| Crystal | Symmetry | System | Functional | Remark | Result |
|---|---|---|---|---|---|
| Sc₆FeBi₂ | P6̄2m | - | r²SCAN | - | magnetisation μ0M 0.045 T; spin polarization P at the Fermi energy 62 % |
| YZn₅ | P6/mmm | - | r²SCAN | - | rms atomic displacement of yttrium per Cartesian direction at 0 K 0.042 Å; rms atomic displacement of zinc per Cartesian direction at 0 K 0.046 Å |
| tetragonal BiOCl | P4/nmm | C on O's site, in the growth that favours it most | r²SCAN+rVV10 with HSE06 band edges | further charges may be stable | defect formation energy at the valence band maximum (q = +4) -3.23 eV; defect formation energy at the valence band maximum (q = +3) -1.78 eV; defect formation energy at the valence band maximum (q = +1) 2.84 eV; defect formation energy at the valence band maximum (q = 0) 5.09 eV; defect formation energy at the valence band maximum (q = -1) 6.86 eV |
| Y₃Ni₂Zn₉ | Immm | - | r²SCAN | - | unscreened free-carrier plasma energy ħω_p 3.67 eV; lowest of the three principal unscreened plasma energies 2.97 eV; lowest plasmon frequency 13.48 eV; plasmonic figure of merit −ε′/ε″ at 633 nm 0.59; absorptance averaged over the solar spectrum in the opaque limit 34 %; luminous transmittance of a 10 nm thick film 29 % |
| CsCu₂TcBr₈ | C2/m | - | HSE06 | - | calculated direct gap Eg^dir 0.32 eV |
| BaAu₄As₂ | C2/m | - | r²SCAN+rVV10 | - | shortest Au–As bond length 2.45 Å; shortest Ba–As bond length 3.35 Å |
| K₄BeP₂ | R3̄m | Beᵢ | r²SCAN+rVV10 with HSE06 band edges | - | number of singly occupied orbitals in the +2 charge state 0.00; number of singly occupied orbitals in the +1 charge state 1; number of singly occupied orbitals in the 0 charge state 0.00 |
| V₂FeGa | F4̄3m | - | r²SCAN | - | optical reflectivity R at 450 nm 50 %; optical reflectivity R at 550 nm 53 %; optical reflectivity R at 633 nm 56 %; optical reflectivity R at 650 nm 56 % |
| Ir2AuZn3 | Cmmm | (110) surface, ending in half a plane of Au over Zn | r²SCAN | - | E_vac − EF 4.60 eV |
| Ba₅La₃Se₈ | R3̄m | - | r²SCAN+rVV10 | - | imaginary dielectric function ε2 (interband only) at 3 eV 0.31; imaginary dielectric function ε2 (interband only) at 5 eV 5.9 |
| BaPdTeO₆ | P312 | absolute temperature 600 K | r²SCAN | - | frequency at 50% cumulative lattice thermal conductivity 73 cm-1; frequency at 90% cumulative lattice thermal conductivity 267 cm-1 |
| Hf5Al2C3 | R-3m | (01-12) surface, ending in Al over Hf, Hf, C and HfC | r²SCAN | - | E_vac − EF 3.79 eV |
| AgZnVO₄ | I4̄ | Zn_V | r²SCAN with HSE06 band edges | further charges may be stable | charge-state transition level (1-/0) referenced to the VBM 1.66 eV; charge-state transition level (1-/0) under the CBM 2.10 eV; charge-state transition level (2-/1-) referenced to the VBM 2.29 eV; charge-state transition level (2-/1-) under the CBM 1.47 eV; charge-state transition level (3-/2-) referenced to the VBM 3.20 eV; charge-state transition level (3-/2-) under the CBM 0.57 eV |
| Ca₂Cu(Te₂O₄F₂)(TeO₃)₂ | P1̄ | - | r²SCAN+U | - | shortest Te–O bond length 1.83 Å; shortest Cu–O bond length 1.93 Å; shortest Te–F bond length 2.03 Å; shortest Ca–O bond length 2.29 Å |
| Mg₃Pd₂CuIn₃ | P6̄2m | - | r²SCAN | - | Pd 4d PDOS at EF (states/eV/Pd atom) 0.16; Cu 3d PDOS at EF (states/eV/Cu atom) 0.077; In 5s PDOS at EF (states/eV/In atom) 0.091; In 5p PDOS at EF (states/eV/In atom) 0.49 |
| K2YBiTe4 | P2/m | - | r²SCAN+rVV10 | - | volume 35.7 A^3/atom |